Simulation summary

Rb₂W₂O₃(O₂)₄·3H₂O (#2) | DFT-r2SCAN | convex hull distance ΔE_hull 133 meV/atom | cohesive energy (E_coh) 4.33 eV per atom | ρ_calc 4.34 g/cc | ΔE_f with SOC -1.353 eV per atom
Cd₂SiTe₄(211) surface (#121) | r2SCAN+rVV10 | surface energy 0.40 J/m2
Nb₄SiBi₂ (#140) | DFT-r2SCAN | Nb 4d orbital occupancy per atom 4.4 | centroid of the occupied Nb 4d PDOS (E_F = 0) -2.55 eV | Si 3p orbital occupancy per atom 2.7 | centroid of the occupied Si 3p PDOS (E_F = 0) -4.59 eV | Bi 6s orbital occupancy per atom 1.6 | centroid of the occupied Bi 6s PDOS (E_F = 0) -11.74 eV
Sn(100) on LiYF4(101) (scheelite structure) | r2SCAN+rVV10 | interface distance d_int 2.56 Å
NdCuS₂ (#14), Mn_Cu | r2SCAN with HSE06 band edges | PL band width W(300 K) for hole capture by the 0 state 0.32 eV
SrCd4Mg (P4/mmm) | DFT-PBEsol | ρ_calc 6.511 g/cc | mean nearest-neighbour distance 3.082 Å | a-axis length 3.647 Å | c lattice constant 10.77 Å | average Cd-site bond length (13 nearest neighbors) 3.284 Å
Hf₁₀AuSn₇ (#162) | DFT-r2SCAN | N(E_F) 0.55 per eV per atom
CaNi(AsO₄)(OH) (#19) | r2SCAN+U | rate of change of the band gap with pressure -2.8 meV/GPa | calculated change in band gap per unit volumetric strain 0.29 eV | calculated V(∂E_g^dir/∂V) 0.34 eV | relative change in magnetic moment per unit volumetric strain, (dM/M)/(dV/V) -0.01 | bulk modulus B 101 GPa
BaScMgSn₂ (#119), 119Sn Mössbauer spectrum | DFT-r2SCAN | Sn isomer shift relative to CaSnO₃ or SnO₂ 1.92 mm/s | Sn quadrupole splitting 1.86 mm/s | EFG V_zz (Sn) -20.2 ×10²¹ V/m² | Sn-site field-gradient asymmetry parameter 0.84
Ba₂O(O₂) (#129), start: r²SCAN | G0W0@r2SCAN | minimum over k of E_c(k) − E_v(k) in r2SCAN-based G0W0 3.80 eV | minimum direct gap minus fundamental gap from G0W0 on top of r2SCAN 0.27 eV
Zr2GaP (Cmcm) | DFT-r2SCAN | avg. Bader vol. (Zr) 14.9 Å³ | avg. Bader vol. (Ga) 21.6 Å³ | avg. Bader vol. (P) 24.4 Å³
HfSnSi₂O₇ (#5) | DFT-r2SCAN (remark: signs depend on the cell's orientation) | Pockels coefficient r52 -0.62 pm/V | Pockels coefficient r63 0.57 pm/V